* orthorhombic Ba2SrZr2SnO9 in Cmmm: GGA-PBEsol conventional cell volume 429.3 Å³, number of formula units Z 2